When KInTe2 in I4/mcm, tetragonal is calculated with PET-OMAD-S (machine-learned potential), the volume of the conventional unit cell (16 atoms) is 532.2 Å³. When ScCuO2 in P-421m, tetragonal is calculated with MACE-MPA-0 (machine-learned potential), the volume of the conventional unit cell is 90.37 Å³ and the number of atoms in the cell is 8. When Li4ZnF6 in R3, rhombohedral is calculated with r2SCAN meta-GGA, the volume of the conventional unit cell (hexagonal axes) is 304.6 Å³ and the number of atoms in the cell is 33. When CsNaGe2F6 in Pm, monoclinic is calculated with r2SCAN+D3(BJ)-ATM+SOC, the volume of the conventional unit cell is 223.1 Å³ and the number of formula units Z is 1.